With MACE-MPA-0 (machine-learned potential), we obtain for PtSrSb3 (#42) a conventional cell volume (20 atoms) of 556.6 Å³.

Calculations on HfBa2S4 (#139) with DFT-PBE yield a conventional cell volume of 388.9 Å³ and a number of atoms in the cell of 14.